Q: What does r2SCAN+rVV10 give for K<sub>2</sub>AgU<sub>2</sub>Se<sub>6</sub> (C2/m, no. 12)?
A: The calculated E<sub>g</sub> (direct) is 0.17 eV and the calculated band gap including spin-orbit coupling is 0.05 eV.

Task: estimate the r2SCAN with HSE06 band edges result for P<sub>Se</sub> in BaB<sub>2</sub>Se<sub>6</sub> (Cmce, no. 64) (16g position, fractional coordinates 0.21, 0.19, 0.59, growth environment where the defect forms most readily).
Answer: formation energy ΔE<sub>f</sub> with the Fermi level at the center of the bandgap 1.65 eV

Task: estimate the r2SCAN+rVV10 result for BaCdSiTe4 (Ama2).
Answer: cell volume per atom 35.7 A^3/atom

Q: What does r2SCAN+U+rVV10 give for Ni(OH)F (R3m)?
A: The n-type DOS effective mass is 1.3 m₀, the effective density of states for electrons at T = 300 K is 3.7e+19 cm⁻³, the spacing of the two lowest conduction bands in the spin channel of the CBM is 0.51 eV, the hole effective mass m<sub>h</sub>* is 2.9 m₀, the hole DOS mass m<sub>dh</sub> is 6.7 m₀ and the valence band effective density of states N<sub>v</sub> at 300 K is 4.3e+20 cm⁻³.

Q: What does r2SCAN+rVV10 give for Ta3MoS8 (Cm)?
A: The cell volume per atom is 19.1 A^3/atom.

Task: estimate the r2SCAN and HSE06 result for BaRu2O6 (Pbam).
Answer: ε<sub>s</sub> 43.5

Q: What does r²SCAN give for cubic SrSnO3 (Pm-3m)?
A: The E<sub>f</sub> is -2.45 eV per atom.

Task: estimate the r²SCAN result for Sr<sub>4</sub>Ag<sub>3</sub>Au<sub>5</sub> (Pm, no. 6).
Answer: first-neighbor distance r(Ag–Au) 2.77 Å, Au–Au nearest-neighbor distance 2.81 Å and first-neighbor distance r(Sr–Au) 3.24 Å

Q: What does HSEsol give for orthorhombic GeSe?
A: The calculated energy gap is 1.16 eV.
In experiments on GeSe (Pnma), the band gap is 1.1 eV (orthorhombic, indirect).

Task: estimate the HISS result for NbVB<sub>8</sub> (C2/m, no. 12).
Answer: calculated energy gap 0.00 eV

Q: What does r2SCAN with HSE06's shift give for amorphous Sb<sub>47</sub>Te<sub>16</sub>S<sub>37</sub> (at.%) (remark: a learned potential made the glass)?
A: The n at 1550 nm is 3.666.

Q: What does r2SCAN+U+rVV10 shifted to the HSE06 gap give for MgMnCl<sub>6</sub> (C2, no. 5)?
A: The n<sub>∞</sub> is 2.11, the optical dielectric constant is 4.44, the n(589 nm) is 2.44, the birefringence in the long-wavelength limit is 0.054, the birefringence (λ = 589 nm) is 0.121 and the direct optical absorption onset E<sub>onset</sub> at 1 μm⁻¹ is 2.32 eV.